Compound; Symmetry; Functional; Result
Lu₂ScAlO₆; I4/m, tetragonal; MACE-MPA-0 (machine-learned potential); "conventional cell volume 221.9 Å³; number of atoms in the cell 20"
Gd2SnS5; Pbam; r2SCAN+rVV10; "unit cell volume 335.2 Å³; number of formula units Z 2"